molybdenum dinitride (MoN2) in P-6m2
functional: hybrid DFT (HSE06)
formation energy from the elements: -0.29 eV per atom

GaIrSr2 in R3m
functional: r2SCAN+rVV10
Fermi-level DOS projected onto Sr 4d orbitals (per eV per Sr atom): 0.48
Fermi-level DOS projected onto Ir 5d orbitals (per eV per Ir atom): 0.42
Fermi-level DOS projected onto Ga 4s orbitals (per eV per Ga atom): 0.071
Fermi-level DOS projected onto Ga 4p orbitals (per eV per Ga atom): 0.47